Computed values

formula & space group & method & remark & bulk-to-shear modulus ratio & compressional wave velocity [km/s] & shear-wave speed c$_{s}$ [km/s] & v$_{m}$ [km/s] & Debye temperature T$_{D}$ [K] & minimum lattice contribution to the thermal conductivity [W/m·K] \\
\hline
SrCa5Mn4Ga2O16 & Pm & r²SCAN+U & metallic, and in good metals electrons carry most of the heat & 2.39 & 7.20 & 3.73 & 4.17 & 548 & 1.6 \\